PBEsol+DMFT predicts that Ti3NbRu3Co (space group P4mm, #99) has a γel of 30.176 mJ/(mol K²).
PBEsol+DMFT gives NiPdSi (space group P4/nmm, #129) a γel of 1.026 mJ/(mol K²).
PBEsol+DMFT predicts that W2MoSi2 (space group P4/mbm, #127) has a γel of 7.520 mJ/(mol K²).
PBEsol+DMFT gives NbAuB (space group P-62m, #189) a γel of 8.082 mJ/(mol K²).
PBEsol+DMFT predicts that BaNi2Ge (space group P63/mmc) has a γel of 9.428 mJ/(mol K²).
PBEsol+DMFT predicts that SrPd2SnAs (space group Fmm2, #42) has a γel of 4.270 mJ/(mol K²).
PBEsol+DMFT predicts that Pt4NiGa(100) surface (space group Cmmm, #65) (slab thickness = 7.8 Å) has a γel of 25.344 mJ/(mol K²).
PBEsol+DMFT gives YNiAl2 (space group Cmcm, #63) a γel of 3.972 mJ/(mol K²).
PBEsol+DMFT predicts that MnFeAl (space group P4/nmm, #129) has a γel of 26.466 mJ/(mol K²).
PBEsol+DMFT predicts that TiCoGe (space group P-62m, #189) (+3.6% biaxial strain parallel to (0001)) has a γel of 12.192 mJ/(mol K²).
PBEsol+DMFT predicts that Ta2NbSi3C6 (space group P3m1, #156) has a γel of 9.06 mJ/(mol K²).
PBEsol+DMFT gives Ba3Cu2O5 (space group Immm) a γel of 6.09 mJ/(mol K²).